Mg5Pt3 [Cmmm] / PET-OMat-S (machine-learned potential) / volume of the conventional unit cell (Z = 2) 270.2 Å³
Ge5C [I-4m2] / vdW-DF-cx / volume of the conventional unit cell 235.2 Å³ / number of atoms in the cell 12 / volume per atom 19.60 Å³
KAg2AlF6 [Fm-3m] / MS0 / volume of the conventional unit cell (40 atoms) 600.8 Å³
Y3Ru2Ni [P4/mmm] / DFT-r2SCAN / volume of the conventional unit cell (Z = 1) 116.4 Å³ / volume per atom 19.40 Å³